| formula | theory | remark | vibrational entropy at 300 K [k_B per atom] | zero-point energy [meV/atom] |
|---|---|---|---|---|
| Ge0.24As0.31Te0.08Se0.37 glass | r2SCAN+rVV10 | a learned potential made the glass | 4.80 | 27.4 |